Computed values

According to r2SCAN, L12 Fe3Ga has a number of electrons in occupied 3d states per Fe atom of 6.8, an occupied Fe 3d band center relative to the Fermi level of -2.60 eV, a number of electrons in occupied 4s states per Ga atom of 1.3, an occupied Ga 4s band center relative to the Fermi level of -7.55 eV, a number of electrons in occupied 4p states per Ga atom of 2.7 and an occupied Ga 4p band center relative to the Fermi level of -3.99 eV. According to HSE06, AgCuZn2 [P6_3/mmc, hexagonal] (remark: doubtful: it includes the strain energy of another functional's geometry) has a heat of formation of 0.05 eV atom⁻¹.